PET-MAD-S 1.6+D3(BJ) (machine-learned potential) run on Cs2SrH4 (#139) finished: cell volume V (14 atoms) = 359.6 Å³
MACE-MPA-0 (machine-learned potential) run on Pb2HfTiO6 (#38) finished: unit cell volume = 279.0 Å³, number of formula units Z = 2
PET-MAD-S 1.6 (machine-learned potential) run on Rb2TeBr2Cl2I2 (#12) finished: unit cell volume (Z = 2) = 672.2 Å³
PET-OMAD-S (machine-learned potential) run on Pd3In (#221) finished: conventional cell volume (Z = 1) = 62.55 Å³
r2SCAN+rVV10 run on Li2Ag5Cd5 (#12) finished: cell volume = 427.2 Å³, number of formula units Z = 2, volume per atom = 17.80 Å³
DFT (PBEsol) run on TaAl (#221) finished: volume of the unit cell (Z = 1) = 32.64 Å³
DFT (PBEsol) run on Sc2GeTe (#166) finished: volume of the conventional unit cell (hexagonal axes, 12 atoms) = 269.1 Å³
r2SCAN meta-GGA run on SmPdAu2 (Pmmn) finished: unit cell volume = 155.8 Å³, number of atoms in the cell = 8
HSE06+D3 run on SiTe (#36) finished: cell volume = 211.6 Å³, number of formula units Z = 4
r2SCANh run on Mg2HfTiO6 (R3) finished: cell volume (hexagonal axes) = 320.1 Å³, number of atoms in the cell = 30
DFT (PBEsol) run on Cd3Sn2Se2Te3 (C2/m) finished: unit cell volume (20 atoms) = 533.4 Å³, volume per atom = 26.67 Å³
DFT-LDA run on Ag2HfZn3 (P4/mmm) finished: unit cell volume (6 atoms) = 90.53 Å³
r2SCAN meta-GGA run on Pb2DyTaO6 (C2/c) finished: cell volume (Z = 4) = 579.2 Å³
r2SCAN+rVV10 run on AgAsSe3F6 (#12) finished: unit cell volume (44 atoms) = 734.4 Å³
r2SCAN meta-GGA run on SmAu4Al6 (#139) finished: unit cell volume = 416.9 Å³, number of formula units Z = 2, volume per atom = 18.95 Å³
r2SCAN meta-GGA run on Rb2NpF6 (Cmcm) finished: unit cell volume = 628.2 Å³, number of atoms in the cell = 36, volume per atom = 17.45 Å³
DFT-LDA run on Mg6SeTe5 (#65) finished: conventional cell volume (24 atoms) = 599.2 Å³
DFT (PBEsol) run on CsZr6Te2 (#139) finished: volume of the conventional unit cell = 459.0 Å³, number of atoms in the cell = 18
DFT (PBEsol) run on Mg2CuAu4 (#139) finished: cell volume V = 243.2 Å³, number of atoms in the cell = 14
DFT-LDA run on WO2F2 (#26) finished: unit cell volume = 181.5 Å³, number of atoms in the cell = 10
r2SCAN+D3(BJ) run on AlS (#194) finished: volume of the conventional unit cell = 173.8 Å³, number of atoms in the cell = 8
PET-OMAD-S (machine-learned potential) run on CaMg2Bi2 (P-3m1) finished: conventional cell volume (Z = 1) = 147.2 Å³
r2SCAN+rVV10 run on Sc4C3 (#220) finished: unit cell volume (Z = 4) = 370.4 Å³, volume per atom = 13.23 Å³
PET-OMat-S+D3(BJ) (machine-learned potential) run on Sc2AlInN4 (#25) finished: unit-cell volume (8 atoms) = 87.42 Å³, volume per atom = 10.93 Å³
PET-OMat-S (machine-learned potential) run on InGaAsSb (#25) finished: volume of the conventional unit cell = 119.4 Å³, number of atoms in the cell = 4
r2SCAN meta-GGA run on Zr2As (#139) finished: unit-cell volume = 236.6 Å³, number of formula units Z = 4
r2SCAN meta-GGA run on Sc6Cu2In (#71) finished: unit cell volume = 763.6 Å³, number of atoms in the cell = 36
WC run on ZrTi3Si4 (#47) finished: cell volume V = 121.3 Å³, number of formula units Z = 1
r2SCAN+rVV10 run on Rb2SnAs2 (Ibam) finished: cell volume V (20 atoms) = 718.2 Å³
DFT (PBEsol) run on Nb2WCrN2 (P4mm) finished: unit cell volume = 69.40 Å³, number of atoms in the cell = 6, volume per atom = 11.57 Å³
DFT (PBE) run on AlN (#225) finished: volume of the conventional unit cell (8 atoms) = 67.38 Å³
DFT (PBEsol) run on Cd2FeHgTe4 (Pmm2) finished: cell volume V (Z = 1) = 255.1 Å³